Calculated properties

Crystal	Symmetry	Functional	Remark	Result
rhombohedral Sc4PdZn2In	R-3m	r²SCAN	metallic, and in good metals electrons carry most of the heat	bulk/shear modulus ratio 2.10; longitudinal speed of sound 5.00 km/s; transverse acoustic velocity 2.70 km/s; mean acoustic wave velocity 3.01 km/s; characteristic Debye temperature Θ 334 K; glass limit of κ_lat 0.80 W m⁻¹ K⁻¹
monoclinic Na2PaTe3	C2/m	r2SCAN+rVV10	-	electron mass 5° off the [101] direction 7.2 m_e; electron mass 5° off the [10−1] direction 10 m_e; me*[010] 16 m_e